Computed values

Within r²SCAN with hybrid band edges, BLaO3 in contact with 4H-SiC (remark: a learned potential made the glass) is found to have a valence-edge offset (barrier for holes) of 2.16 eV.
Within r²SCAN with hybrid band edges, Ti0.9Ta0.1O2.05 in contact with 4H-SiC (remark: a learned potential made the glass) is found to have a valence-edge offset (barrier for holes) of 1.804 eV.